Q: What does PET-OMAD-S+D3(BJ) (machine-learned potential) give for SnF2Br2 in Cmmm?
A: The conventional cell volume is 266.3 Å³, the number of atoms in the cell is 10 and the volume per atom is 26.63 Å³.

Q: What does PET-OMat-S (machine-learned potential) give for Mn2Pb3Se3Te2 in R-3m?
A: The conventional cell volume (hexagonal axes) is 830.5 Å³, the number of atoms in the cell is 30 and the volume per atom is 27.68 Å³.

Task: estimate the MACE-MPA-0 (machine-learned potential) result for Sr4Al6O12Te in I-43m.
Answer: conventional cell volume (46 atoms) 854.3 Å³

Task: estimate the r²SCAN result for IrPtGe4 in P4/mmm.
Answer: conventional cell volume 105.5 Å³ and number of formula units Z 1